Simulation summary

Calculations on Li$_{2}$CaMg$_{3}$Au$_{6}$ in #65 with LDA yield a density of states within about 0.4 eV of the Fermi level of 0.321 states/eV per atom. Calculations on Ni3AuSn2 in P6/mmm (P6/mmm order with 67% unlike pairs) with mBEEF yield a density of states within about 0.4 eV of the Fermi level of 0.669 states/eV per atom. With r²SCAN, we obtain for TaNb$_{3}$Ni$_{8}$ in #156 (ε$_{biax}$ = -0.5% in the (10$\bar{1}$0) plane) a density of states within about 0.4 eV of the Fermi level of 1.267 states/eV per atom, an energy relative to the unstrained cell of 0.839 meV/atom and a mean in-plane stress, positive in tension of -1.959 GPa. Calculations on a neutral H interstitial in BaZn2Ga6 in P4/mmm (36-atom cell) with r²SCAN yield a density of states within about 0.4 eV of the Fermi level of 0.311 states/eV per atom. With HISS, we obtain for a neutral Y antisite on the In site in SrY$_{3}$In$_{4}$ in #123 (32-atom simulation cell) a density of states within about 0.4 eV of the Fermi level of 0.554 states/eV per atom. With PBEsol, we obtain for a neutral In-on-Au antisite in Au4In in C2/m (30-atom cell) a density of states within about 0.4 eV of the Fermi level of 0.263 states/eV per atom. With PBEsol, we obtain for BaRu2O6 in P-31m a density of states within about 0.4 eV of the Fermi level of 0.580 states/eV per atom. With PBEsol, we obtain for BaSrRu$_{2}$Rh$_{4}$In$_{8}$ in #10 a density of states within about 0.4 eV of the Fermi level of 0.598 states/eV per atom, a shear modulus (Hill average) of 43.29 GPa, a Young's modulus (Hill average) of 109.2 GPa, a Poisson's ratio (Hill average) of 0.261, a longitudinal speed of sound in a polycrystal of 3.966 km/s and a transverse speed of sound in a polycrystal of 2.255 km/s.